cubic cobalt diselenide [Pa-3, No. 205] by LAK (remark: in its own antiferromagnetic order) → net magnetic moment 0.00 μB per formula unit
CuTiF6 [P4/mmm] by DFT-HSE06 → net moment per formula unit 0.00 μB
KZnBi [P-6m2, No. 187] by r2SCAN+rVV10 → total magnetic moment 0.00 μB per formula unit
lanthanum sulfoiodide [R-3m, No. 166] by HSE06+D3 → magnetic moment 0.00 μB/formula unit
Co16MoO4(TeO6)4(TeO3)3 [P1, No. 1] by r2SCAN+U+rVV10 → total spin moment 0.00 μB per formula unit
BaSr2FeO5 [Immm, No. 71] by DFT-PBEsol → total spin moment per formula unit 2.75 μB
K3NbO4 [I-43m, No. 217] by DFT-PBE → magnetic moment 0.00 μB per formula unit
LaSc2Se4 [Cmcm] by DFT-r2SCAN → total magnetic moment 0.00 μB/formula unit
NbAsS2 [P-3m1, No. 164] by DFT-r2SCAN → total magnetic moment 0.00 μB/formula unit
Fe3RuAl8 [P42/mnm] by DFT-PBEsol → magnetic moment 0.00 μB per formula unit
PbAg2IrF8 [P2/m] by optPBE-vdW (remark: another spin order may be lower) → net magnetisation per formula unit 0.95 μ_B
TiAg3 [I4/mmm, No. 139] by BEEF-vdW (remark: another spin order may be lower) → magnetic moment 0.96 μB/formula unit
SrAl2ZrO6 [P-1, No. 2] by DFT-r2SCAN → total spin moment 0.00 μB/formula unit
LaMnSi2 [Cmcm] by DFT-r2SCAN (remark: other calculations of this phase find no net moment) → magnetic moment per formula unit 3.57 μB
Re2S4Cl5 [P1, No. 1] by DFT (LDA) (remark: another spin order may be lower) → net moment 1.00 μB/formula unit
Sr2AlUO6 [Fm-3m, No. 225] by r2SCAN+U (remark: the magnetic order is undecided) → total magnetic moment 0.00 μB per formula unit
ScNi2Ge [Fm-3m] by DFT-r2SCAN → net magnetic moment 0.00 μB/formula unit
CuMg2O2Cl2 [I4/mmm, No. 139] by DFT-r2SCAN → magnetic moment per formula unit 0.00 μB
tricopper germanide [P6_3/mmc, No. 194] by DFT-r2SCAN → total spin moment per formula unit 0.00 μB
LiGe2N3 [Cmc2_1, No. 36] by DFT-HSE06 → net moment 0.00 μB/formula unit
Ca2MnS3 [P-3m1, No. 164] by DD-PBE0 (remark: not the ground state) → total spin moment 5.00 μB per formula unit
RaLuAcTiO6 [F-43m] by PBE0 → total magnetic moment 0.00 μB/formula unit
Rb2PdI3Br [Amm2, No. 38] by r2SCAN+rVV10 → magnetic moment per formula unit 0.00 μB
spinel ZnSc2S4 by DFT-r2SCAN → magnetic moment 0.00 μB per formula unit